DFT results

## Pt₄Ni₄Ge₃Ti₅ (Pm, #6)
DFT (PBEsol) results
conventional cell volume: 224.7 Å³
number of atoms in the cell: 16

## Sn3Pt2S10 (C2/m)
r2SCAN+D3(BJ) results
conventional cell volume: 653.7 Å³
number of atoms in the cell: 30
volume per atom: 21.79 Å³